DFT results

| Compound | Space group | System | Theory | Remark | Result |
|---|---|---|---|---|---|
| MgTi2O10P2 | P2_1/c | - | r²SCAN with HSE06 band edges | only lower bounds | p-type doping limit above the VBM 1.92 eV; n-type doping limit (E_CBM − EF) 0.35 eV |
| PbCa2GeN4 | Pmn2_1 | - | HSE | - | calculated smallest direct gap 1.38 eV |
| Sc-Ir-Sn compound ScIrSn | F-43m | - | r²SCAN | - | elastic stiffness c44 34.76 GPa; Poisson's ratio νH in the Hill approximation 0.358; longitudinal sound velocity vl (polycrystalline) 4.414 km s⁻¹; transverse acoustic velocity vT in polycrystalline form 2.075 km s⁻¹; θD^el 250.9 K |
| half-Heusler CoZrSb | F-43m | (100) surface, spin-paired calculation | r²SCAN | - | E_surf 2.02 J/m² |
| strontium manganese arsenide (Sr2MnAs2) | Ibam | 300 K | r²SCAN+rVV10 | - | median mean free path of heat carriers 25 nm; median phonon group velocity (heat-carrying modes) 2.2 km s⁻¹; median relaxation time τ of the heat carriers 10 ps |
| TaHf3S6Te2 | C2/m | - | optB88-vdW | - | N(E) within ~0.4 eV of EF 0.359 states/eV per atom |
| potassium plutonium sulfide (K2PuS3) | C2/m | - | r²SCAN+rVV10 | - | electron effective mass for density of states calculations 8.2 m_e; Nc at 300 K 5.9e+20 per cm³; E(next same-spin CB) − E(lowest CB) 0.03 eV; absolute energy difference between the majority- and minority-spin conduction band edges 1.32 eV; effective mass of a hole (m*h) 3.9 m_e; hole density-of-states effective mass 3.0 m_e |
| C5H4LiNO3S | P-1 | - | r²SCAN+rVV10 | - | E_above_hull 225 meV per atom; crystal binding energy relative to isolated atoms 4.96 eV/atom; ρ_calc 1.74 g/cm^3 |
| Cr-Al compound CrAl3 | I4/mmm | - | r²SCAN | - | transverse acoustic velocity vT in polycrystalline form 4.896 km s⁻¹; θD^el 654.0 K |
| Li2TeO3 | P-1 | - | r²SCAN+rVV10 | - | electron effective mass at 29° from the normal to the ac plane 0.57 m_e; electron effective mass me* at 16° to [110] 1.4 m_e; electron effective mass in a direction tilted 18 degrees from the c axis 2.5 m_e |
| Cu2SiSe3 | Cmc21 | - | r²SCAN | - | one-dimensional r.m.s. amplitude of vibration of copper atoms at 298 K 0.128 Å; one-dimensional r.m.s. amplitude of vibration of silicon atoms at 298 K 0.090 Å; one-dimensional r.m.s. amplitude of vibration of selenium atoms at 298 K 0.096 Å |
| La-Sc-Ag-Ga compound LaScAgGa | - | (110) thin film, roughly 13 Å in thickness, outermost Ga sites occupied by Al | GGA-PBEsol | - | WF 3.22 eV |
| nickel platinum oxide (NiPt2O6) | P-31m | (0001) surface, terminated by 3 O over 2 Pt and, on the other side, terminated by Ni over 3 O | r²SCAN | - | mean surface energy γ 0.74 J/m²; mean direction-averaged surface stress (tensile positive) -1.2 N/m |
| CdTe/Zn0.4375Mg0.5625Te on CdTe(110) | - | - | HSE06 with spin–orbit coupling | - | ΔEc (Zn0.4375Mg0.5625Te relative to CdTe) 0.500 eV; ΔEv (CdTe relative to Zn0.4375Mg0.5625Te) 0.250 eV; calculated band gap Eg of CdTe 1.27 eV; calculated band gap Eg of Zn0.4375Mg0.5625Te 2.02 eV |
| Nb2TaO7F | Cmmm | - | r²SCAN shifted to the HSE06 gap | - | n(0) 2.27; high-frequency relative permittivity 5.15; optical constant n at 589 nm 2.36; Δn (long-wavelength limit) 0.425; birefringence (λ = 589 nm) 0.517; Abbe number Vd 18 |
| MgBaSeSO8 | R3 | - | r²SCAN | - | average volume per atom 13.2 Å3/atom |
| silver copper aluminum telluride (AgCuAl2Te4) | I-42m | - | r²SCAN+rVV10 shifted to the HSE06 gap | - | n(0) 2.80; high-frequency relative permittivity 7.82; optical constant n at 589 nm 3.16; Δn (long-wavelength limit) 0.066; birefringence (λ = 589 nm) 0.169; direct absorption onset at α = 1 μm⁻¹ 1.63 eV |
| magnesium palladium tin antimonide (Mg2Pd4SnSb) | R-3m | - | r²SCAN | - | unscreened Drude plasma energy 6.46 eV; minimum principal-axis bare plasma energy ħω_p,min 6.31 eV; lowest-energy plasmon 1.97 eV; optical transparency window width ΔE above the plasmon 0.00 eV; plasmonic figure of merit −ε′/ε″ at 633 nm 0.06; solar absorptivity of the opaque material 36 % |
| TiMo3 | Immm | - | r²SCAN | - | formation enthalpy -0.13 eV/atom |
| FeLi2GeO4 | Pmn2_1 | - | r²SCAN+U shifted to the HSE06 gap | - | direct absorption onset at α = 1 μm⁻¹ 3.86 eV; calculated absorption onset relative to the band gap 1.10 eV; direct absorption onset at α = 10 μm⁻¹ 5.38 eV; α_direct at λ = 589 nm 0.00 per μm; ideal solar cell efficiency for a 0.5 μm thick absorber with direct absorption only 1.1 % |
| CsMg2Hg2As3 | P-4m2 | - | r²SCAN+rVV10 | - | ab-plane effective electron mass 0.10 m_e; electron effective mass along c 0.15 m_e |
| silver phosphide (Ag3P11) | Cm | - | r²SCAN | - | first moment of the normalized silver partial phonon density of states 83 cm-1; first moment of the normalized phosphorus partial phonon density of states 304 cm-1 |
| VSiO3 | C2/c | - | r²SCAN+U | - | elastic modulus c11 257 GPa; elastic modulus c12 113 GPa; elastic modulus c13 88.6 GPa; elastic modulus c22 225 GPa; elastic modulus c23 95.4 GPa; elastic modulus c33 287 GPa |
| Sb2SSeTe | Cm | nanosheet, 1L | r²SCAN+D3(BJ) | - | cleaving energy 0.33 J/m² |
| α′-Ga2S3 | Cc | S antisite on the Ga site (S(Ga)), position 4a, x/a = 0, y/b = 0.07, z/c = 0 | r²SCAN with HSE06 band edges | further charges may be stable | ε(0/-) − Ev 1.01 eV; Ec − ε(0/-) 1.94 eV; ε(-/3-) − Ev 2.08 eV; Ec − ε(-/3-) 0.86 eV |
| BiCs3Sb2O6 | P-3m1 | - | r²SCAN shifted to the HSE06 gap with spin–orbit coupling | - | n⊥c (λ = 589 nm) 2.33; refractive index at 589 nm for light polarized along c 2.17 |
| KTl2InF6 | P21/c | - | r²SCAN | - | number of 3p electrons per potassium atom in filled states 6.0; potassium 3p band centre (filled states only, valence band top at zero) -10.39 eV; number of 6s electrons per thallium atom in filled states 1.8; thallium 6s band centre (filled states only, valence band top at zero) -1.84 eV; number of 6p electrons per thallium atom in filled states 0.4; thallium 6p band centre (filled states only, valence band top at zero) -2.38 eV |
| Sc-Pd-Zn-In compound ScPdZnIn | F-43m | - | r²SCAN | - | elastic modulus c11 122 GPa; elastic modulus c12 101 GPa; elastic modulus c44 63.9 GPa |
| In2MgGeO6 | R3 | - | r²SCAN shifted to the HSE06 gap | - | n(0) 1.92; high-frequency relative permittivity 3.70; optical constant n at 589 nm 1.96; Δn (long-wavelength limit) 0.048; birefringence (λ = 589 nm) 0.051; Abbe number Vd 35 |
| tetragonal ZnNi | - | (110) surface, spin-paired calculation | r²SCAN | - | WF 4.55 eV |
| cobalt zirconium oxide (CoZr7O16) | P1 | - | r²SCAN | - | magnetic moment per atom 0.00 μ_B/atom |
| D8m W5Si3 (101) covered by hexagonal Ru (0001) | - | - | r²SCAN+rVV10 | - | work of separation 5.33 J/m²; minimum atom–atom distance between film and substrate 2.42 Å; contact potential difference 0.30 eV |